Simulation summary

crystal	space group	theory	vibrational free energy F_vib at T = 50 K [meV/atom]	vibrational free energy F_vib at T = 100 K [meV/atom]	vibrational free energy F_vib at T = 200 K [meV/atom]	vibrational free energy F_vib at T = 298 K [meV/atom]	vibrational free energy F_vib at T = 600 K [meV/atom]	vibrational free energy F_vib at T = 1000 K [meV/atom]
MgCdGe2P4	I-4	r2SCAN	44	41	26	2	-111	-320
epsilon-Tm₂S₃	-	r2SCAN	33	29	10	-19	-151	-385
NiFeTa₄O₁₂	Cmmm, no. 65	r2SCAN+U	67	65	56	39	-48	-218
BiAsO3	P21/c	r2SCAN+rVV10	58	55	41	19	-86	-282